First-principles data

| compound | symmetry | method | result |
|---|---|---|---|
| Mg2BeCl6 | C2, No. 5 | r2SCAN+rVV10 | unit cell volume (Z = 2) 369.0 Å³ |
| In3Al2P5 | R3m | MACE-MPA-0 (machine-learned potential) | unit cell volume (hexagonal axes, 30 atoms) 724.2 Å³ |
| Bi2Ge2S5 | P-3m1, No. 164 | r2SCAN+rVV10 | unit cell volume (9 atoms) 208.9 Å³ |
| Co2FeGa | P4/mmm | HISS | unit cell volume 49.06 Å³; number of atoms in the cell 4 |
| AsTeBr | P63mc | rev-vdW-DF2 | unit cell volume 173.6 Å³; number of atoms in the cell 6; volume per atom 28.94 Å³ |
| V2Cu3Ni3 | Pmmm, No. 47 | DFT-PBEsol | unit cell volume 92.47 Å³; number of atoms in the cell 8 |
| TiNbGe | Pmm2, No. 25 | DFT-PBEsol | unit cell volume 97.46 Å³; number of formula units Z 2 |
| Mg2Sn2AsP3 | C2 | r2SCAN+rVV10 | unit cell volume 406.4 Å³; number of atoms in the cell 16 |
| La3Ga4 | Immm, No. 71 | PET-MAD-S 1.6 (machine-learned potential) | unit cell volume 368.6 Å³; number of formula units Z 2 |
| CsVCl6 | C2/m, No. 12 | DFT-r2SCAN | unit cell volume (16 atoms) 496.2 Å³; volume per atom 31.02 Å³ |
| LiCu2Si | Fm-3m, No. 225 | PET-OMAD-S (machine-learned potential) | unit cell volume (16 atoms) 183.3 Å³ |
| CsLuZn3Se5 | R3m | r2SCAN+rVV10 | unit cell volume (hexagonal axes) 768.0 Å³; number of atoms in the cell 30 |
| HfSeHI | R3m, No. 160 | r2SCAN+D3(BJ) | unit cell volume (hexagonal axes) 245.9 Å³; number of atoms in the cell 12 |
| LiBa4CuO4(CO3)2 | I-42m, No. 121 | r2SCAN+U | unit cell volume (36 atoms) 506.5 Å³; volume per atom 14.07 Å³ |
| Zr2Ir2Al3Ga | Cm, No. 8 | DFT-PBEsol | unit cell volume (16 atoms) 267.1 Å³; volume per atom 16.69 Å³ |
| ZrTaNi6 | P-6m2, No. 187 | DFT-r2SCAN | unit cell volume (Z = 1) 98.88 Å³; volume per atom 12.36 Å³ |